We ran r²SCAN on CaSi₆N₈ [Imm2] and found that its energy above the hull (EAH) is 43 meV/atom, its cohesive energy (E_coh) is 5.82 eV/atom and its theoretical density is 3.03 g/cc.
When SrSi₆N₈ [Imm2] is calculated with r²SCAN, the energy above the hull (EAH) is 0.0 meV/atom, the cohesive energy (E_coh) is 5.84 eV/atom and the theoretical density is 3.47 g/cc.
When Zr₂Au₂InAl [Pm] is calculated with r²SCAN, the energy above the hull (EAH) is 16 meV/atom, the cohesive energy (E_coh) is 4.67 eV/atom, the theoretical density is 9.19 g/cc and the formation energy with SOC is -0.682 eV/atom.
We ran r²SCAN on Ba₂BeN₂ [I4/mmm] and found that its energy above the hull (EAH) is 30 meV/atom, its cohesive energy (E_coh) is 4.35 eV/atom and its theoretical density is 5.06 g/cc.
We ran r2SCAN+rVV10 on FrUTe2 [P63/mmc] and found that its energy above the hull (EAH) is 0.0 meV/atom, its theoretical density is 7.02 g/cc and its formation energy with SOC is -1.180 eV/atom.
When C₄H₄CdN₁₀ [Pbcn] is calculated with r2SCAN+rVV10, the energy above the hull (EAH) is 155 meV/atom, the cohesive energy (E_coh) is 4.70 eV/atom and the theoretical density is 2.57 g/cc.
When Cs2HF [R-3m] is calculated with r2SCAN+rVV10, the energy above the hull (EAH) is 7 meV/atom, the cohesive energy (E_coh) is 2.80 eV/atom and the theoretical density is 4.18 g/cc.
We ran r²SCAN on SrPbMo₂O₈ [I4̄m2] and found that its energy above the hull (EAH) is 41 meV/atom, its cohesive energy (E_coh) is 5.55 eV/atom, its theoretical density is 5.02 g/cc and its formation energy with SOC is -2.300 eV/atom.
When Rb₂BaSnSe₄ [I4̄2m] is calculated with r2SCAN+rVV10, the energy above the hull (EAH) is 10 meV/atom, the cohesive energy (E_coh) is 3.66 eV/atom, the theoretical density is 4.72 g/cc and the formation energy with SOC is -1.385 eV/atom.
We ran r²SCAN on Ca₂ZnIrO₆ [C2/m] and found that its energy above the hull (EAH) is 14 meV/atom, its cohesive energy (E_coh) is 4.97 eV/atom, its theoretical density is 6.19 g/cc and its formation energy with SOC is -1.998 eV/atom.
When FrCuFeF₆ [P1] is calculated with r2SCAN+U, the energy above the hull (EAH) is 0.0 meV/atom, the theoretical density is 5.32 g/cc and the formation energy with SOC is -2.511 eV/atom.
We ran r2SCAN+U on V₁₂O₂₉ [P1̄] and found that its energy above the hull (EAH) is 29 meV/atom and its theoretical density is 3.57 g/cc.
When Tl₂Ti(BO₃)₂ [R3̄m] is calculated with r2SCAN+rVV10, the energy above the hull (EAH) is 13 meV/atom, the cohesive energy (E_coh) is 5.93 eV/atom, the theoretical density is 6.59 g/cc and the formation energy with SOC is -2.323 eV/atom.
When SrCaZnAsP [Cmc2₁] is calculated with r²SCAN, the energy above the hull (EAH) is 0.0 meV/atom, the cohesive energy (E_coh) is 3.50 eV/atom and the theoretical density is 4.13 g/cc.
We ran r2SCAN+rVV10 on CaPuCl₆ [R3̄] and found that its energy above the hull (EAH) is 26 meV/atom, its cohesive energy (E_coh) is 4.10 eV/atom, its theoretical density is 3.69 g/cc and its formation energy with SOC is -2.390 eV/atom.
When Ag₃RuCl₂F₆ [C2/m] is calculated with r²SCAN, the energy above the hull (EAH) is 0.0 meV/atom, the cohesive energy (E_coh) is 3.35 eV/atom and the theoretical density is 4.91 g/cc.
We ran r2SCAN+U on Ba₂LaCu₂CoO₇ [Pmmm] and found that its energy above the hull (EAH) is 21 meV/atom and its theoretical density is 6.55 g/cc.
When CsTl₂MnBr₅ [I4/mcm] is calculated with r2SCAN+U+rVV10, the energy above the hull (EAH) is 23 meV/atom, the theoretical density is 5.51 g/cc and the formation energy with SOC is -1.273 eV/atom.
When Sr₂Ni₂Cu [R3̄m] is calculated with r2SCAN+rVV10, the energy above the hull (EAH) is 31 meV/atom, the cohesive energy (E_coh) is 3.57 eV/atom and the theoretical density is 4.59 g/cc.
We ran r2SCAN+rVV10 on Ba₂GeAsN [P2₁/m] and found that its energy above the hull (EAH) is 95 meV/atom, its cohesive energy (E_coh) is 4.20 eV/atom and its theoretical density is 5.48 g/cc.
When CmSeCl [Pnma] is calculated with r²SCAN, the energy above the hull (EAH) is 29 meV/atom, the cohesive energy (E_coh) is 4.79 eV/atom, the theoretical density is 8.48 g/cc, the net magnetisation is 0.00 μB per formula unit and the formation energy with SOC is -2.221 eV/atom.
When HoPaS₄ [P2/m] is calculated with r2SCAN+rVV10 (remark: 4f levels left out), the energy above the hull (EAH) is 53 meV/atom and the theoretical density is 5.48 g/cc.
When C2H12N2O16S3U2 [P1] is calculated with r2SCAN+rVV10, the energy above the hull (EAH) is 64 meV/atom, the cohesive energy (E_coh) is 4.67 eV/atom, the theoretical density is 3.73 g/cc and the formation energy with SOC is -1.434 eV/atom.
When Cs₃BaCa₂Cl₉ [P3̄m1] is calculated with r2SCAN+rVV10, the energy above the hull (EAH) is 45 meV/atom, the cohesive energy (E_coh) is 4.05 eV/atom and the theoretical density is 3.03 g/cc.
We ran r2SCAN+rVV10 on Cs₂BeCrS₄ [Fddd] and found that its energy above the hull (EAH) is 17 meV/atom, its cohesive energy (E_coh) is 3.91 eV/atom and its theoretical density is 3.35 g/cc.
When AlHS [Pnnm] is calculated with r2SCAN+rVV10, the energy above the hull (EAH) is 41 meV/atom, the cohesive energy (E_coh) is 3.75 eV/atom and the theoretical density is 1.95 g/cc.
When C₁₁H₂₁N₃ [Cc] is calculated with r2SCAN+rVV10, the energy above the hull (EAH) is 101 meV/atom, the cohesive energy (E_coh) is 4.37 eV/atom and the theoretical density is 1.19 g/cc.
We ran r2SCAN+U on WP₂O₇ [Pa3̄] and found that its energy above the hull (EAH) is 38 meV/atom and its theoretical density is 4.17 g/cc.
When Ce2OCl3 [C2/m] is calculated with r2SCAN+U, the energy above the hull (EAH) is 2 meV/atom and the theoretical density is 4.41 g/cc.
We ran r2SCAN+rVV10 on HgCdTe₂ [P3m1] and found that its energy above the hull (EAH) is 9 meV/atom, its cohesive energy (E_coh) is 2.10 eV/atom, its theoretical density is 6.80 g/cc and its formation energy with SOC is -0.334 eV/atom.
We ran r2SCAN+rVV10 on Fr₂CrSe₂ [Ibam] and found that its energy above the hull (EAH) is 9 meV/atom, its theoretical density is 5.88 g/cc and its formation energy with SOC is -1.055 eV/atom.
When CaCuN [P4₂/mmc] is calculated with r²SCAN, the energy above the hull (EAH) is 0.0 meV/atom, the cohesive energy (E_coh) is 4.25 eV/atom and the theoretical density is 4.30 g/cc.